First-principles data

| Compound | Space group | Theory | Total magnetic moment [μB per formula unit] |
|---|---|---|---|
| Ca3Cr4Ga4 | I-43m | DFT-PBE | 0.00 |
| Mn2Ti Laves phase | - | rev-vdW-DF2 | 0.00 |